r2SCAN+D3(BJ) predicts that AuAgBr5 (gold silver bromide) (No. 12) (under biaxial strain of +0.8% in the (100) plane) has a distance from gold to the furthest atom in its first coordination sphere of 2.450 angstrom and an out-of-plane strain ε⊥ for the (100) orientation of -0.631 %. r2SCAN gives Ag2AuSb4 (silver gold antimonide) (No. 12) (under biaxial strain of -0.5% in the (001) plane) a distance from gold to the furthest atom in its first coordination sphere of 2.919 angstrom and an out-of-plane strain ε⊥ for the (001) orientation of 0.679 %.